DFT results

Crystal	Symmetry	Theory	Remark	Result
rhombohedral Ca5La3As6	R3, No. 146	r²SCAN	-	unit cell volume (hexagonal axes) 1127 Å³; number of formula units Z 3
Cu3Au-type NbIr3	-	GGA-PBEsol	-	unit cell volume 58.48 Å³; number of formula units Z 1; volume per atom 14.62 Å³
β-mercury sulfide	F-43m, No. 216	LDA	-	unit cell volume 197.4 Å³; number of formula units Z 4; volume per atom 24.67 Å³
tetragonal MgCaTe2	P4/mmm, No. 123	PBEsol+D3	-	unit cell volume 114.1 Å³; number of formula units Z 1
tetragonal ZrNb4C4	I4/m, No. 87	r²SCAN	-	unit cell volume (18 atoms) 231.1 Å³
Sr5Cd3	I4/mcm	r²SCAN	-	unit cell volume 1262 Å³; number of atoms in the cell 32
tetragonal NaLi2Sm2Tl4	I4/mmm, No. 139	r²SCAN	-	unit cell volume 446.4 Å³; number of atoms in the cell 18
cubic Li3Ag	Fm-3m, No. 225	BLYP	-	unit cell volume (Z = 4) 270.8 Å³
rhombohedral KBi2NbO6	R3, No. 146	MACE-MPA-0 (machine-learned potential)	-	unit cell volume (hexagonal axes) 501.6 Å³; number of formula units Z 3
BaSrN6Cl2	Pm	SevenNet-0 (machine-learned potential)	-	unit cell volume (10 atoms) 191.7 Å³; volume per atom 19.17 Å³
tetragonal Mg2Cd2SeS3	P-4m2, No. 115	r²SCAN	-	unit cell volume (8 atoms) 198.3 Å³
monoclinic MgHgS2	Cm, No. 8	PET-OMAD-S (machine-learned potential)	-	unit cell volume 172.7 Å³; number of atoms in the cell 8
TaAlRu3	Cmcm	LDA	-	unit cell volume 280.4 Å³; number of atoms in the cell 20
orthorhombic PtPd2	Cmcm, No. 63	HSE03	doubtful: it relaxed to a cell whose proportions differ from the given one's by over 8%	unit cell volume 180.0 Å³; number of atoms in the cell 12
tetragonal EuSb2O4I	P4/mmm, No. 123	LDA+U	-	unit cell volume (Z = 1) 134.0 Å³; volume per atom 16.75 Å³
NdNi2Si	Cmcm	r²SCAN	-	unit cell volume 265.0 Å³; number of formula units Z 4